[r²SCAN+rVV10] Cs2TlPCl6 (Fm-3m): atomic volume = 31 Å³ per atom